DFT results

At the r2SCAN level, monoclinic HfBaGeO5 (C2/c) shows a distance to the convex hull of 9 meV per atom, an energy of cohesion of 6.29 eV per atom, a crystal density of 6.54 g cm⁻³ and a heat of formation with spin-orbit effects included of -2.979 eV per atom.